Computed values

We ran DFT (r2SCAN) on Ti4PdBi [C2/m] and found that its E_hull is 98 meV atom⁻¹, its cohesive energy Ec is 4.44 eV/atom, its total DOS at the Fermi energy is 0.87 per eV per atom, its bare Sommerfeld coefficient is 12.30 mJ/(mol K²), its crystallographic density Dx is 7.91 g/cm3 and its ΔEf with SOC is -0.234 eV/atom.
We ran PBEsol+DMFT on WNi2Au [P4/mmm] and found that its electronic specific heat coefficient Cel/T is 6.344 mJ/(mol K²).
We ran PBEsol+DMFT on NiF5 [C2/c] and found that its electronic specific heat coefficient Cel/T is 126.00 mJ/(mol K²).
When Fr4RbHg3F12 [Im-3m] is calculated with DFT (r2SCAN), the entropy of lattice vibrations at 50 K is 184 J/(mol K), the entropy of lattice vibrations at 100 K is 398 J/(mol K), the entropy of lattice vibrations at 200 K is 684 J/(mol K), the entropy of lattice vibrations at 298 K is 868 J/(mol K), the entropy of lattice vibrations at 600 K is 1206 J/(mol K) and the entropy of lattice vibrations at 1000 K is 1460 J/(mol K).
When Zr2TcIr [Fm-3m] is calculated with DFT (r2SCAN), the E_hull is 0.0 meV atom⁻¹, the cohesive energy Ec is 6.99 eV/atom, the total DOS at the Fermi energy is 0.22 per eV per atom, the bare Sommerfeld coefficient is 2.12 mJ/(mol K²), the crystallographic density Dx is 11.14 g/cm3 and the ΔEf with SOC is -0.793 eV/atom.
We ran DFT (r2SCAN) on Al2Se5 [I4/m] and found that its softest optical mode frequency at q = 0 (negative if unstable) is 94.65 cm⁻¹, its orientation-averaged linear thermal expansion coefficient αL(300 K) is 14.08 ppm/°C, its basal-plane linear expansion coefficient α⊥ at 300 K is 17.39 ppm/°C, its linear thermal expansion coefficient parallel to the c axis at 300 K is 7.474 ppm/°C, its thermodynamic Grüneisen parameter γth at 300 K is 0.607 and its Cp(300 K) is 161.77 J/(mol K).
We ran PBEsol+DMFT on the (010) face of ScCoP [Pnma] (5.6 Å film) and found that its electronic specific heat coefficient Cel/T is 4.977 mJ/(mol K²).
When CaPd2Sn3 [C2/m] is calculated with DFT (r2SCAN), the E_hull is 81 meV atom⁻¹, the cohesive energy Ec is 3.90 eV/atom, the total DOS at the Fermi energy is 0.32 per eV per atom, the bare Sommerfeld coefficient is 4.50 mJ/(mol K²), the crystallographic density Dx is 7.42 g/cm3 and the ΔEf with SOC is -0.548 eV/atom.
We ran PBEsol+DMFT at 600 K with a fixed double counting on MoMn2C [Cmcm] (double counting: fixed, bands: pbesol, kelvin: 600) and found that its percentage of magnetic-ion-derived states at the poorer edge of the DMFT gap Eg, reported as 0 if Eg is zero or set by a wide band is 0.00 % and its electronic heat capacity coefficient by DMFT is 15.6 mJ/(mol K²).
We ran DFT (r2SCAN) on Sc2CuAl8 [P4/mmm] and found that its E_hull is 34 meV atom⁻¹, its cohesive energy Ec is 4.07 eV/atom, its total DOS at the Fermi energy is 0.36 per eV per atom, its bare Sommerfeld coefficient is 9.5 mJ/(mol K²) and its crystallographic density Dx is 3.33 g/cm3.
When CuZn2MnSe4 [I-42m] is calculated with DFT (r2SCAN), the heat capacity at constant volume (50 K) is 69.6 J/(mol K), the heat capacity at constant volume (100 K) is 135.2 J/(mol K), the heat capacity at constant volume (200 K) is 178.4 J/(mol K), the heat capacity at constant volume (298 K) is 189.6 J/(mol K), the heat capacity at constant volume (600 K) is 196.8 J/(mol K) and the heat capacity at constant volume (1000 K) is 198.4 J/(mol K).
We ran PET-OMAD-S (machine-learned potential) on CaSn [Cmcm] and found that its softest optical mode frequency at q = 0 (negative if unstable) is 57.86 cm⁻¹, its orientation-averaged linear thermal expansion coefficient αL(300 K) is 17.69 ppm/°C, its thermodynamic Grüneisen parameter γth at 300 K is 1.488, its Cp(300 K) is 49.46 J/(mol K) and its entropy at 298.15 K is 82.02 J/(mol K). Experiment gives CaSn (Cmcm) a standard entropy of 70.7 J/(mol K) (298 K).